TaS2Br2 in P-1, #2; HSE06+D3; total magnetic moment per atom: 0.00 μB per atom
ScPd6In in Fm-3m, #225; r2SCAN; total magnetic moment per atom: 0.00 μB per atom
LiBe4AlN4 in P2/m, #10; r2SCAN; total magnetic moment per atom: 0.00 μB per atom
Li3Pd2H in P-3m1; r2SCAN; total magnetic moment per atom: 0.00 μB per atom
Sr2CaH6 in P-3m1, #164; r2SCAN+rVV10; total magnetic moment per atom: 0.00 μB per atom
BaBi2O2F4 in I4/mmm; HSEsol; total magnetic moment per atom: 0.00 μB per atom
RbAuBr4 in P2_1/c, #14; r2SCAN+rVV10; total magnetic moment per atom: 0.00 μB per atom
NiPt2In6 in I4/mmm, #139; r2SCAN; total magnetic moment per atom: 0.00 μB per atom
LaMnNS in P4/nmm; r2SCAN+rVV10; total magnetic moment per atom: 0.00 μB per atom
Li2SnGeS4 in Cm, #8; r2SCAN+rVV10; total magnetic moment per atom: 0.00 μB per atom
Tm2S3 in P-1; r2SCAN (remark: 4f moments left out); total magnetic moment per atom: 0.00 μB per atom
Pr2SiO4(CN2) in P-1, #2; r2SCAN+rVV10 (remark: 4f moments left out); total magnetic moment per atom: 0.00 μB per atom
cubic K2PtBr6; rev-vdW-DF2; total magnetic moment per atom: 0.00 μB per atom
PN3S2Cl2F2 in P1; r2SCAN+D4; total magnetic moment per atom: 0.00 μB per atom
Ta5Pd2H5 in I4mm; r2SCAN; total magnetic moment per atom: 0.00 μB per atom
Bi2O3 in P2_13, #198; r2SCAN+rVV10; total magnetic moment per atom: 0.00 μB per atom
ZrPtSi in Pnma, #62; PBEsol; total magnetic moment per atom: 0.00 μB per atom
Sc2ZrB4S in P-6m2; r2SCAN; total magnetic moment per atom: 0.00 μB per atom
Li3Ni4Ge2 in P-3m1, #164; r2SCAN (remark: the magnetic order is undecided); total magnetic moment per atom: 0.05 μB per atom
FePS4 in I222; r2SCAN+rVV10; total magnetic moment per atom: 0.00 μB per atom
PbBiO2F in P4/nmm; optB86b-vdW; total magnetic moment per atom: 0.00 μB per atom
CuV4Te4 in I4/m, #87; PBEsol; total magnetic moment per atom: 0.00 μB per atom
NaCu6O8 in Fm-3m, #225; r2SCAN; total magnetic moment per atom: 0.20 μB per atom
Mg2TeS in I-42d, #122; r2SCAN+rVV10; total magnetic moment per atom: 0.00 μB per atom
Cu2As2Te3I2 in P-3m1, #164; r2SCAN+rVV10; total magnetic moment per atom: 0.00 μB per atom
Sc2Cr3O12 in P2_13, #198; r2SCAN; total magnetic moment per atom: 0.00 μB per atom
TlAgSe in P213; r2SCAN+rVV10; total magnetic moment per atom: 0.00 μB per atom
PbSeO3 in P21/m; r2SCAN+rVV10; total magnetic moment per atom: 0.00 μB per atom
Ga2Te11(NH2)2 in P1; r2SCAN+rVV10; total magnetic moment per atom: 0.00 μB per atom
Cs2LiScBr6 in P-6m2; r2SCAN+rVV10; total magnetic moment per atom: 0.00 μB per atom
Ra2BaBr6 in I4/mmm, #139; r2SCAN+rVV10; total magnetic moment per atom: 0.00 μB per atom
Ba2AgReO6 in R-3, #148; r2SCAN; total magnetic moment per atom: 0.00 μB per atom